First-principles data

* monoclinic CaICl (C2/m, No. 12): rev-vdW-DF2 E_form -2.13 eV per atom
* CoGa3 (P42/mnm): r2SCAN + spin-orbit coupling (remark: The undoped crystal's own electrons and holes change the coefficient by 10 μV/K or more up to 10²¹ per cm³ at 300 K, up to 10²¹ at 600 K and up to 10²¹ at 900 K, and the second set's often at heavier doping and lower temperature too. Those values, of which some even have their sign reversed, hang on the overlap, and on giving electrons and holes the same relaxation time) intrinsic electrical conductivity in the a direction divided by the relaxation time at 300 K 120 ×10¹⁸ per Ω m s, intrinsic electrical conductivity in the a direction divided by the relaxation time at 600 K 120 ×10¹⁸ per Ω m s, intrinsic electrical conductivity in the a direction divided by the relaxation time at 900 K 120 ×10¹⁸ per Ω m s, ratio of c-axis electrical conductivity to relaxation time at 300 K without doping 140 ×10¹⁸ per Ω m s, ratio of c-axis electrical conductivity to relaxation time at 600 K without doping 140 ×10¹⁸ per Ω m s, ratio of c-axis electrical conductivity to relaxation time at 900 K without doping 140 ×10¹⁸ per Ω m s
* rhombohedral GaScZnO₄ (R3m, No. 160): r2SCAN meta-GGA (remark: signs depend on the cell's orientation) e15 coefficient 0.26 C m⁻², e22 coefficient 0.28 C m⁻², e31 coefficient 0.18 C m⁻², e33 coefficient -0.46 C m⁻²
* triclinic V₂CaO₄ (P1, No. 1): r2SCAN+U shifted to the HSE06 gap calculated energy difference ΔE (absorption onset minus band gap) 0.44 eV, direct absorption onset at α = 10 μm⁻¹ 3.22 eV, direct absorption coefficient at 589 nm 0.00 per μm, limiting efficiency of a 0.5-micrometre-thick solar cell based on the direct absorption spectrum 9.5 %
* cubic Np₃BaK₄O₁₂ (Im3̄m, No. 229): r2SCAN+U maximum spin moment within an atomic sphere 0.95 μ_B
* tetragonal TiPb₉O₁₁ (P4, No. 75), mobile holes (h⁺): HSE06 + spin-orbit coupling Seebeck coefficient at 600 K and a carrier concentration of 1e+18 cm⁻³ 683 μV/K, Seebeck coefficient at 600 K and a carrier concentration of 1e+19 cm⁻³ 485 μV/K, Seebeck coefficient at 600 K and a carrier concentration of 1e+20 cm⁻³ 288 μV/K, Seebeck coefficient at 600 K and a carrier concentration of 1e+21 cm⁻³ 98 μV/K
* orthorhombic Pt₂Mo (Immm, No. 71): PBEsol+DMFT largest screened d-shell local moment in the paramagnetic phase 0.112 μ_B, maximum equal-time d-shell moment 1.786 μ_B, quasiparticle mass renormalisation 1.079
* cubic Zr₃NaN₄ (Pm3̄m, No. 221): r2SCAN meta-GGA calculated density 6.17 g/cm3, formation energy ΔEcp relative to the most competing phases 113 meV per atom, cohesive energy (E_coh) 6.24 eV per atom, electronic DOS g(EF) 0.13 per eV per atom
* GeP, two-dimensional crystal, bilayer, parallel stacking, P over Ge: DFT-LDA binding energy per unit area between the two layers 0.237 J/m^2
* half-Heusler MgAuSn (F-43m): r2SCAN, from the optical spectrum Drude plasma frequency 6.79 eV
* tetragonal Bi₂MnZr₄ (I4/mcm, No. 140): r2SCAN meta-GGA mean Bader charge on zirconium atoms 1.08 e, mean Bader charge on manganese atoms -1.63 e, mean Bader charge on bismuth atoms -1.33 e
* Tl2LiYI6 (Fm-3m): WC E_form -1.26 eV per atom
* CaTeO3 (Pca21): r2SCAN+rVV10 in-plane conduction-band effective mass 2.4 m₀, density of states effective mass for electrons 2.1 m₀, conduction-band effective DOS at 300 K 7.6e+19 per cm³, spacing of the two lowest CBs 0.03 eV, hole eff. mass 2.9 m₀, in-plane hole mass 4.2 m₀
* YScSe2 (P4/mmm), neutral Se-on-Sc antisite, 32-atom cell, from the pure elements: DFT (PBEsol) (remark: doubtful) E_form 1.17 eV
* orthorhombic Pt₂Ni₅Mn (Pbam, No. 55): r2SCAN meta-GGA Mn local moment 3.74 μ_B, Pt local moment 0.33 μ_B
* cubic InNi₃ (Pm3̄m, No. 221), +2% uniaxial strain parallel to [110]: DFT (PBEsol) electronic density of states near the Fermi level (within about 0.2 eV) 1.046 states/eV per atom, avg. Fermi velocity vF 2.284 10⁵ m/s, spin polarisation in the vicinity of the Fermi level -46.35 %, maximum spin magnetic moment on a single atom 0.260 μ_B, energy relative to the unstrained structure 2.883 meV per atom, tension-positive uniaxial stress 3.487 GPa